Calculated properties

* CaIn2P2 [P63/mmc, no. 194]: ensemble Monte Carlo (on r2SCAN's valleys corrected by HSE06) percentage fall in electron velocity from its maximum on doubling the field 19 %, electron vd,max 1.08 10⁷ cm/s, E-field to attain 90% of max. electron velocity 30 kV/cm, MC-simulated electron mobility μn along the applied field 540 cm² V⁻¹ s⁻¹, ensemble-averaged electron energy at a field strength of 100 kV/cm 0.186 eV, average electron velocity over the first 50 nm at 100 kV/cm 1.07 10⁷ cm/s